Simulation summary

| Compound | Space group | Method | Result |
|---|---|---|---|
| tetragonal GeSbScSe4 | I-4m2, no. 119 | PBEsol | unit cell volume 337.5 Å³; number of atoms in the cell 14 |
| orthorhombic Hf3N4 | Pnma, no. 62 | r²SCAN | unit cell volume (Z = 4) 369.9 Å³; volume per atom 13.21 Å³ |
| cubic Ge2In2S7 | Fd-3m, no. 227 | r²SCAN | unit cell volume 1803 Å³; number of atoms in the cell 88 |
| trigonal MoS2Se2W | P3m1, no. 156 | PBE+D3(BJ) | unit cell volume 110.9 Å³; number of formula units Z 1; volume per atom 18.49 Å³ |
| hexagonal GdHTe | P63/mmc, no. 194 | r²SCAN | unit cell volume (Z = 2) 121.5 Å³; volume per atom 20.25 Å³ |
| orthorhombic La4O4Se3 | Amm2, no. 38 | r²SCAN | unit cell volume 465.9 Å³; number of formula units Z 2 |
| orthorhombic As2CdIn2P2Si | Fmm2, no. 42 | PBEsol | unit cell volume 781.6 Å³; number of atoms in the cell 32 |
| monoclinic F6Mg2Sr | C2/m, no. 12 | PBEsol | unit cell volume (Z = 2) 254.9 Å³; volume per atom 14.16 Å³ |
| TiCoRuSn | F-43m | r²SCAN | unit cell volume 236.8 Å³; number of atoms in the cell 16 |
| tetragonal Ga6KNa3 | I4mm, no. 107 | PET-OMat-S (machine-learned potential) | unit cell volume 511.0 Å³; number of atoms in the cell 20 |
| Ta4SiB | P4/mcc | r²SCAN | unit cell volume 177.0 Å³; number of formula units Z 2; volume per atom 14.75 Å³ |
| orthorhombic GeHfRu | Pnma, no. 62 | SevenNet-l3i5 (machine-learned potential) | unit cell volume 200.9 Å³; number of formula units Z 4 |